Cr1 Li16 Ni4 O32 P7 (space group P1, #1); r2SCAN+U (remark: the magnetic order is undecided); total spin moment 3.0 μB per formula unit
PuPtAs (space group P63/mmc); r²SCAN; total spin moment 0.00 μB per formula unit
H3 Na2 Rb1 (space group Immm, #71); r²SCAN; total magnetic moment 0.00 μB/formula unit
As3 Mg2 Mn2 Rb1 (space group P4mm, #99); r2SCAN+rVV10; net moment 0.00 μB/formula unit
Fe2 Ni1 Ru1 (space group P4/mmm, #123); GGA-PBE (remark: another spin order may be lower); magnetic moment 6.80 μB/formula unit
As4 Co3 Ga4 Mn1 O12 Sr8 (space group P-42m, #111); r²SCAN (remark: the magnetic order is undecided); magnetic moment 2.05 μB/formula unit
In1 Mn1 (space group P4/mmm, #123); GGA-PBEsol (remark: other calculations of this phase find no net moment); magnetic moment 2.75 μB/formula unit
Cl2 S2 Zr1 (space group P-1, #2); HSE06+D3; magnetic moment per formula unit 0.00 μB
Ni1 Re3 (space group P63/mmc, #194); r²SCAN; total magnetic moment 0.00 μB/formula unit
Ca1 Fe1 Te4 Y1 (space group Pmm2, #25); r²SCAN; net moment m per formula unit 0.00 Bohr magnetons
Cr1 Ho1 O4 (space group I41/amd, #141); r2SCAN+U (remark: 4f moments left out; the magnetic order is undecided); net magnetic moment 1.00 μB per formula unit
Ba1 In2 P2 (space group P21/m, #11); r2SCAN+rVV10; magnetic moment per formula unit 0.00 μB